Calculated properties

Q: What does PBEsol+DMFT at 600 K with a fixed double counting give for CoZn in P4/mmm (double counting: fixed, bands: pbesol, kelvin: 600)?
A: The magnetic ions' share of the states at the poorer edge of the gap by DMFT, taken as 0 if there is no gap or a wide band sets it is 0.00 %.

Task: estimate the PBEsol result for Sr2MgZr3N6 in C2/m (remark: doubtful).
Answer: mean electronic relative permittivity 10.45 and long-wavelength refractive index (mean over directions) 3.232